DFT results

Formula, Theory, Remark, Result
antifluorite Na2O(111) on tetragonal Bi2O2Se(101), r2SCAN+rVV10 with HSE06 band edges, -, band offset VBM(Na2O) − VBM(Bi2O2Se) -0.581 eV; band offset CBM(Na2O) − CBM(Bi2O2Se) 2.06 eV
rhombohedral KNdTe2(10-14) on half-Heusler DyNiSb(110), r2SCAN+rVV10 with HSE06 band edges, 4f levels left out, band offset VBM(KNdTe2) − VBM(DyNiSb) -1.26 eV; band offset CBM(KNdTe2) − CBM(DyNiSb) -0.107 eV
rhombohedral ZnPdF6(01-12) on α-Li2O(111), r2SCAN+rVV10 with HSE06 band edges, -, band offset VBM(ZnPdF6) − VBM(Li2O) -2.15 eV; band offset CBM(ZnPdF6) − CBM(Li2O) -4.92 eV
cubic YN(100) on cubic KZnF3(100), r2SCAN+rVV10 with HSE06 band edges, -, band offset VBM(YN) − VBM(KZnF3) 3.24 eV; band offset CBM(YN) − CBM(KZnF3) -2.08 eV
orthorhombic InI(111) on rhombohedral NaInSe2(10-14), r2SCAN+rVV10 with HSE06 band edges, -, band offset VBM(InI) − VBM(NaInSe2) 0.78 eV; band offset CBM(InI) − CBM(NaInSe2) 0.42 eV
"P-4m2 InGaSb2(112) [zincblende (110)] on I-42d AgGaTe2(110), fit 2", HSE06, not checked against measurements, band offset VBM(InGaSb2) − VBM(AgGaTe2) 0.60 eV; band offset CBM(InGaSb2) − CBM(AgGaTe2) -0.36 eV
orthorhombic Bi2TeO5(100) on cubic Rb2Se(110), r2SCAN+rVV10 with HSE06 band edges, -, band offset VBM(Bi2TeO5) − VBM(Rb2Se) -1.20 eV; band offset CBM(Bi2TeO5) − CBM(Rb2Se) -0.74 eV
cubic Si(110) on tetragonal Ga2AsP(100) [zincblende (110)], r2SCAN+rVV10, not checked against measurements, band offset VBM(Si) − VBM(Ga2AsP) -0.03 eV; band offset CBM(Si) − CBM(Ga2AsP) -0.67 eV
chalcopyrite AgAlTe2(110) on tetragonal AgInSe2(110), r2SCAN+rVV10 with dielectric-dependent hybrid r2SCAN band edges, not checked against measurements, band offset VBM(AgAlTe2) − VBM(AgInSe2) 0.33 eV; band offset CBM(AgAlTe2) − CBM(AgInSe2) 1.57 eV
matlockite-type PbBrF(001) on orthorhombic LaAsTe(101), r2SCAN+rVV10 with HSE06 band edges, -, band offset VBM(PbBrF) − VBM(LaAsTe) -2.96 eV; band offset CBM(PbBrF) − CBM(LaAsTe) -0.150 eV
rhombohedral CaMgC2O6(10-14) on monoclinic La2SiO5(10-1), r2SCAN+rVV10 with HSE06 band edges, -, band offset VBM(CaMgC2O6) − VBM(La2SiO5) -0.53 eV; band offset CBM(CaMgC2O6) − CBM(La2SiO5) 0.43 eV
zircon-type TbPO4(100) on α-ZnAl2S4(111), r2SCAN+rVV10 with HSE06 band edges, 4f levels left out, band offset VBM(TbPO4) − VBM(ZnAl2S4) -2.71 eV; band offset CBM(TbPO4) − CBM(ZnAl2S4) 1.79 eV
chalcopyrite MgGeAs2(100) on hexagonal MoTe2(0001), r2SCAN+rVV10 with HSE06 band edges, -, band offset VBM(MgGeAs2) − VBM(MoTe2) 0.563 eV; band offset CBM(MgGeAs2) − CBM(MoTe2) 0.867 eV
"trigonal MgCl2(0001) on orthorhombic Na2PtO2(011), fit 2", r2SCAN+rVV10 with HSE06 band edges, -, band offset VBM(MgCl2) − VBM(Na2PtO2) -5.91 eV; band offset CBM(MgCl2) − CBM(Na2PtO2) -2.10 eV
tetragonal HgCdTe2(001) [zincblende (100)] on cubic InSb(100), HSE06, not checked against measurements, band offset VBM(HgCdTe2) − VBM(InSb) -0.25 eV; band offset CBM(HgCdTe2) − CBM(InSb) 0.12 eV
P-3m1 MgBr2(0001) on P-3m1 MgAl2C2(0001), r2SCAN+rVV10 with HSE06 band edges, -, band offset VBM(MgBr2) − VBM(MgAl2C2) -3.84 eV; band offset CBM(MgBr2) − CBM(MgAl2C2) -0.909 eV
B1 KI(110) on half-Heusler LiAlGe(110), r2SCAN+rVV10 with HSE06 band edges, -, band offset VBM(KI) − VBM(LiAlGe) -2.78 eV; band offset CBM(KI) − CBM(LiAlGe) 1.60 eV
half-Heusler HoNiSb(100) on cubic BaSnO3(100), r2SCAN+rVV10 with HSE06 band edges, 4f levels left out, band offset VBM(HoNiSb) − VBM(BaSnO3) 3.38 eV; band offset CBM(HoNiSb) − CBM(BaSnO3) 1.21 eV
cubic CdF2(111) on CrVO4-type InVO4(010), r2SCAN+rVV10 with HSE06 band edges, -, band offset VBM(CdF2) − VBM(InVO4) -1.24 eV; band offset CBM(CdF2) − CBM(InVO4) -0.66 eV
trigonal Si3N4(10-10) on cubic PbTiO3(110), r2SCAN+rVV10 with HSE06 band edges, -, band offset VBM(Si3N4) − VBM(PbTiO3) 0.690 eV; band offset CBM(Si3N4) − CBM(PbTiO3) 4.13 eV
tetragonal WO3(001) on C-type Lu2O3(100), r2SCAN+rVV10 with HSE06 band edges, -, band offset VBM(WO3) − VBM(Lu2O3) -0.583 eV; band offset CBM(WO3) − CBM(Lu2O3) -4.63 eV
I4/mcm AgAuF4(100) on I4mm BaSrTi2O6(110) [perovskite (100)], r2SCAN+rVV10 with HSE06 band edges, -, band offset VBM(AgAuF4) − VBM(BaSrTi2O6) 0.256 eV; band offset CBM(AgAuF4) − CBM(BaSrTi2O6) -0.749 eV
"tetragonal InGaP2(112) [zincblende (110)] on tetragonal AlInAs2(100) [zincblende (110)], fit 4", HSE06, not checked against measurements, band offset VBM(InGaP2) − VBM(AlInAs2) -0.30 eV; band offset CBM(InGaP2) − CBM(AlInAs2) 0.08 eV
P21/c Bi2O3(10-1) on Fm-3m PbS(111), r2SCAN+rVV10 with HSE06 band edges, -, band offset VBM(Bi2O3) − VBM(PbS) -2.05 eV